Formula, Symmetry, Theory, Result
MgHg3SeTe3, "Amm2, #38", r2SCAN meta-GGA, unit cell volume 536.4 Å³; number of formula units Z 2; volume per atom 33.52 Å³
Ga3AlN2P2, "Cmm2, #35", PET-OMAD-S (machine-learned potential), unit cell volume 243.3 Å³; number of atoms in the cell 16
BaMo2(PO4)3, R-3c, r2SCAN+U, unit-cell volume (hexagonal axes) 1544 Å³; number of atoms in the cell 108
cadmium monoxide (CdO), "F-43m, #216", SevenNet-0 (machine-learned potential), cell volume V (8 atoms) 136.4 Å³
Cs3Ag2Cl3I2, "I4/mmm, #139", HSE06 hybrid DFT, conventional cell volume (Z = 2) 845.1 Å³; volume per atom 42.25 Å³
CsGd(SO4)2, R32, r2SCAN meta-GGA, cell volume V (hexagonal axes) 616.0 Å³; number of atoms in the cell 36
shandite Co3Sn2S2, -, PBE0, "cell volume V (hexagonal axes, 21 atoms) 342.3 Å³"
InGaSc2N4, P-42m, WC, unit cell volume 110.9 Å³; number of atoms in the cell 8; volume per atom 13.86 Å³
Ca3Cu3Ge4 (calcium copper germanide), "Cmcm, #63", r2SCAN meta-GGA, conventional cell volume 798.8 Å³; number of formula units Z 4
ordered Mg0.75Cd0.25O, "P-43m, #215", RPBE, cell volume (8 atoms) 109.5 Å³
BiNi2AlO6 (bismuth nickel aluminum oxide), "Pbcm, #57", r2SCAN+U+rVV10, volume of the unit cell (Z = 4) 405.2 Å³; volume per atom 10.13 Å³
niobium monophosphide (NbP), "I41md, #109", MACE-MPA-0+D3(BJ) (machine-learned potential), unit cell volume (Z = 4) 120.5 Å³; volume per atom 15.07 Å³
Gd3B2N3, Cmmm, r2SCAN meta-GGA, cell volume V 208.8 Å³; number of formula units Z 2
ZrAlZn, I4mm, PET-MAD-S 1.6 (machine-learned potential), volume of the conventional unit cell (6 atoms) 104.3 Å³
Ba2BiVO6, P4/mmm, GGA-PBEsol, unit-cell volume 146.0 Å³; number of formula units Z 1
SnB3O6, P2, r2SCAN meta-GGA, unit cell volume (Z = 2) 241.6 Å³